1. Cs2Zn3SnTe6 (#15), (10-1) surface: r²SCAN+rVV10 (remark: perhaps lowered by a distortion) E_surf 0.3 J/m2